Calculated properties

When Pt5In2S6 in P21/c is calculated with r²SCAN shifted to the HSE06 gap, the calculated excess of the optical onset over the energy gap is 0.20 eV, the optical absorption edge at 10 μm⁻¹ (direct transitions only) is 1.25 eV, the direct contribution to the absorption coefficient at 589 nm is 36 per μm and the ideal solar cell efficiency for a 0.5 μm thick absorber with direct absorption only is 16.0 %.
When orthorhombic K2Ge2TaNbO10 in Pna21 is calculated with r²SCAN, static, by perturbation theory, the static powder SHG coefficient is 1.93 pm/V and the max. static d_eff (all polarizations parallel) is 3.71 pm/V.
Experimentally, Zn3N2 (Ia-3) has a formation enthalpy of -5.4 kcal/mol (298.15 K). We ran r2SCAN meta-GGA on Zn3N2 in Ia-3 and found that its ΔEf is -0.03 eV atom⁻¹.
Experiment gives VSb2O5 (Pnma) a density of 5.26 g/cm³ (stibivanite-2O, calculated from X-ray cell). We ran r²SCAN+U on stibivanite-2O (VSb2O5) and found that its energy above the hull (EAH) is 15 meV atom⁻¹, its calculated density is 5.16 g cm⁻³ and its formation energy with SOC is -1.858 eV atom⁻¹.
When ZnGeIn2O5 in P3m1 is calculated with rev-vdW-DF2, the mean atomic volume is 12.9 Å³/atom.
When Be2SSe in I-42d is calculated with PET-OMAD-S (machine-learned potential) (remark: without LO-TO splitting), the ω_max(Γ) is 625 cm^-1.
We ran r2SCAN meta-GGA on orthorhombic La2MgZnSe5 in Cmc21 and found that its average LO phonon energy is 25 meV.
When monoclinic BaSr3Mg2Sb3As in Cm is calculated with HSE06 hybrid DFT (remark: doubtful), the electron band mass is 0.34 mₑ.
We ran r²SCAN+SOC on p-type carriers in monoclinic SnSe5 in C2/m (remark: The undoped crystal's own electrons and holes change the coefficient by 10 μV/K or more up to 10¹⁸ per cm³ at 600 K and up to 10¹⁹ at 900 K, and the second set's often at heavier doping and lower temperature too. Those values, of which some even have their sign reversed, hang on the gap, and on giving electrons and holes the same relaxation time. r2SCAN usually makes a gap too narrow. HSE06 gives these bands a gap of 0.76 eV) and found that its maximum S²σ/τ at room temperature is 16 ×10¹⁰ W/(m K² s), its maximum S²σ/τ at 600 K is 37 ×10¹⁰ W/(m K² s) and its maximum S²σ/τ at 900 K is 63 ×10¹⁰ W/(m K² s).
We ran r2SCAN meta-GGA on monoclinic In2GaAlP4 in Pm and found that its lowest zone-center optical phonon frequency (negative if imaginary) is 57.27 cm^-1.
We ran r2SCAN meta-GGA on monoclinic Zn2Sn3O8 in C2/m and found that its electron m* at 2° relative to the c axis is 0.24 mₑ, its electron effective mass along the b axis is 0.25 mₑ and its conduction-band effective mass 2° off the bc-plane normal is 0.27 mₑ.
We ran r2SCAN meta-GGA on orthorhombic CoAlSi in Pnma and found that its shear modulus G is 84 GPa and its elastic modulus (E) is 212 GPa.
When the (3 1 0) facet of cubic Mg3NiO4 in Pm-3m (outermost layer a half-occupied layer of Mg2O2, subsurface MgO (out of MgNiO2) and Mg2O2, from the bulk band edges) is calculated with HSE06 hybrid DFT, the surface ionization energy is 5.74 eV.
When Cs4SBrF in P21/m is calculated with r²SCAN+rVV10, the calculated minimum direct band gap is 2.13 eV.
We ran r2SCAN meta-GGA on tetragonal YScNb2Ge2 in P4mm and found that its shear modulus G is 51.2 GPa, its elastic modulus (E) is 133 GPa, its Poisson ratio is 0.30, its calculated density is 6.37 g cm⁻³, its bulk modulus (K) is 112 GPa and its universal anisotropy index (5G_V/GR + KV/KR − 6) is 3.6.
We ran r²SCAN+D3(BJ)-ATM on orthorhombic InGaB2N4 in Amm2 (+1.2% uniaxial deformation along [010]) and found that its lowest zone-center optical phonon frequency (negative if imaginary) is 115.3 cm^-1, its ε∞ (isotropic average) is 5.894 and its long-wavelength refractive index n∞ averaged over polarisation directions is 2.428.
When Rb2MnSe2S in P-1 is calculated with r2SCAN meta-GGA (remark: With all its spins parallel, the crystal lies 31 meV per spin above this order in r2SCAN+rVV10, which is far less than in the model. So its spins don't follow the model, and none of these values can be relied on), the average manganese spin moment with its induced spin polarisation included is 2.63 μ_B.
We ran r2SCAN meta-GGA on orthorhombic LaGd2Mg3CdIn2 in Amm2 and found that its worst-axis ρ0λ is 97.7 ×10⁻¹⁶ Ω m².
We ran r2SCAN meta-GGA on tetragonal ThMgSi2 in I41/amd and found that its unscreened Drude ħω_p is 3.22 eV, its smallest principal Drude plasma energy ħω_p is 3.17 eV, its lowest plasmon energy is 15.26 eV, its plasmonic quality factor −ε1/ε2 at 633 nm is 0.12, its total solar absorptance of an opaque surface is 39 % and its VLT (10 nm film) is 23 %.
We ran r²SCAN+U on triclinic LiMn2TiO6 in P1 and found that its electron band mass is 1.40 mₑ.
We ran r²SCAN+rVV10 on rhombohedral InGeTe3 in R-3 and found that its mean atomic volume is 31.8 Å³/atom.
When tetragonal Y5PdCu4 in P4/mmm is calculated with r2SCAN meta-GGA, the absorption cross section per particle volume (C_abs/V) for a small sphere immersed in water, 400 to 700 nm is 31 μm²/μm³ and the absorption cross section per particle volume (C_abs/V) for a small sphere immersed in water, 700 to 1350 nm is 6.0 μm²/μm³.
We ran r²SCAN+rVV10 on CsRbSe3 in Cmc21 and found that its a-axis electron effective mass is 0.30 mₑ, its c-axis electron effective mass is 0.54 mₑ and its electron effective mass along the b axis is 3.7 mₑ.
When rhombohedral Ta2VFe3 in R-3m (under biaxial strain of +1.5% in the (0001) plane) is calculated with DFT (PBEsol), the mean atomic volume is 13.1 Å³/atom.